First-principles data

* ZnTi₆As₂ [P6̄2m]: DFT (PBEsol) volume of the conventional unit cell (9 atoms) 140.8 Å³
* Pt₃RhSb₈ [R3̄]: DFT (r2SCAN) volume of the conventional unit cell (hexagonal axes) 818.0 Å³, number of atoms in the cell 36
* AsP₇ [P1]: hybrid DFT (HSE06) volume of the conventional unit cell 158.5 Å³, number of formula units Z 1
* Al₂Fe₃Si₃ [P1̄]: DFT (r2SCAN) volume of the conventional unit cell 191.4 Å³, number of atoms in the cell 16
* LaHPo [P6̄m2]: DFT (r2SCAN) volume of the conventional unit cell (Z = 1) 72.93 Å³
* Ge₂In₂O₅ [P3̄m1]: rVV10 volume of the conventional unit cell (9 atoms) 125.6 Å³
* fcc copper: CHGNet 0.3.0 (machine-learned potential) volume of the conventional unit cell (4 atoms) 47.31 Å³
* SnCa₄GeSe₆ [C2/m]: DFT (r2SCAN) volume of the conventional unit cell 622.2 Å³, number of formula units Z 2